{"formula": "TiZnGa", "sg": "P6₃/mmc, No. 194", "xc": "PET-MAD-S 1.6 (machine-learned potential)", "remark": "without LO-TO splitting", "top zone-centre optical mode [cm^-1]": 257}
{"formula": "Sr₂RhInN", "sg": "P4/mmm, No. 123", "xc": "r2SCAN", "PDOS(EF) of strontium 4d orbitals per eV per atom of Sr": 0.38, "PDOS(EF) of rhodium 4d orbitals per eV per atom of Rh": 0.75, "PDOS(EF) of indium 5s orbitals per eV per atom of In": 0.081, "PDOS(EF) of indium 5p orbitals per eV per atom of In": 1.06, "PDOS(EF) of nitrogen 2p orbitals per eV per atom of N": 0.37}